Computed values

Task: estimate the r2SCAN+rVV10 result for C10H14BrN3O2 (Cc, No. 9).
Answer: electron effective mass me* at 4° from c 3.4 m_0 and me* (4° from a*) 5.2 m_0

Task: estimate the DFT-r2SCAN result for cobalt boride (CoB) (Pnma, No. 62).
Answer: lightness (L*) 81, CIELAB red-green coordinate a* -1, yellowness (b*) 8 and CIELAB chroma C* 8